* Ta4AlW5 (P4/mmm), -0.5% biaxial strain in the (001) plane: EAM (force field) (remark: without LO-TO splitting) highest-frequency Γ mode without LO–TO splitting 271 cm^-1
* CuCo2Zr3 (#65): optB88-vdW D(E) averaged from about 0.2 eV below to about 0.2 eV above EF 0.986 states/eV per atom